Computed values

r2SCAN+rVV10 run on C13H11ClN2OPt [P-1, No. 2] finished: unit cell volume (Z = 2) = 572.5 Å³
DFT (PBEsol) run on LaTi2O5F [Cm] finished: unit cell volume = 238.1 Å³, number of formula units Z = 2, volume per atom = 13.23 Å³
AM05 run on Ca2Mg3Cu [R-3m] finished: unit cell volume (hexagonal axes) = 442.3 Å³, number of formula units Z = 3
r2SCAN meta-GGA run on AgGaAl4 [P21/m] finished: unit cell volume = 196.3 Å³, number of atoms in the cell = 12
DFT (PBEsol) run on FeMo4S8 [F-43m, No. 216] finished: unit cell volume = 888.0 Å³, number of formula units Z = 4, volume per atom = 17.08 Å³
r2SCAN+rVV10 run on HgMgBa4P4 [Cm, No. 8] finished: unit cell volume (20 atoms) = 605.0 Å³, volume per atom = 30.25 Å³
r2SCAN meta-GGA run on SnCdO3 [Pnma, No. 62] finished: unit cell volume (20 atoms) = 244.2 Å³, volume per atom = 12.21 Å³
EAM (force field) run on Ni8Zr5Ti3 [I4/mmm] finished: unit cell volume (32 atoms) = 478.8 Å³
OFR2 run on SrFrF3 [Pm-3m, No. 221] finished: unit cell volume (5 atoms) = 107.5 Å³
CHGNet 0.3.0 (machine-learned potential) run on rock-salt LaAs [Fm-3m, No. 225] finished: unit cell volume = 231.6 Å³, number of formula units Z = 4
rev-vdW-DF2 run on CsSCN [Pnma] finished: unit cell volume = 412.2 Å³, number of formula units Z = 4
MACE-MPA-0 (machine-learned potential) run on TaAsO [P21/c, No. 14] finished: unit cell volume = 190.2 Å³, number of atoms in the cell = 12
r2SCAN meta-GGA run on NaKB10C2 [I4mm, No. 107] finished: unit cell volume = 273.8 Å³, number of formula units Z = 2
r2SCAN meta-GGA run on Cu2Rh4Sc2B [I4/mmm, No. 139] finished: unit cell volume = 244.7 Å³, number of atoms in the cell = 18, volume per atom = 13.60 Å³
HSE06 hybrid DFT run on CuBSSe [Cc, No. 9] finished: unit cell volume (16 atoms) = 248.1 Å³, volume per atom = 15.51 Å³
DFT (PBEsol) run on Sn2GeSTe2 [P3m1, No. 156] finished: unit cell volume (6 atoms) = 160.8 Å³